DFT results

Ni7Sn in Fm-3m, at 3 GPa by PBEsol => density of states within about 0.2 eV of the Fermi level 1.405 states/eV per atom, spin polarisation near the Fermi level -58.41 %, largest spin moment on one atom 0.530 μB
Cu2MgTiS4 in I-42m by r2SCAN+SOC => valence spin splitting 0.00 meV, conduction spin splitting 0.00 meV
ZrGa2 in Imma by r2SCAN => quadrupole coupling size (Ga) 23.7 MHz, highest NQR line (Ga) 11.8 MHz
Th2PuP3 in Immm by r2SCAN => formation energy -1.70 eV/atom
Ni(111) on MoSi2(110) (molybdenum disilicide structure) by r2SCAN+rVV10 => spacing 2.00 Å
NpRbH2Cl8 in No. 2 by r2SCAN+rVV10 => nearest neighbours (H–Cl) 1.30 Å, nearest neighbours (Np–Cl) 2.50 Å, nearest neighbours (Rb–Cl) 3.24 Å
Sn4PdIr3 in No. 10 by r2SCAN => states at Fermi level with spin-orbit coupling 0.42 per eV per atom
Y3SnN in Pm-3m by r2SCAN => mean Bader charge (Y) 1.49 e, mean Bader charge (Sn) -2.37 e, mean Bader charge (N) -2.10 e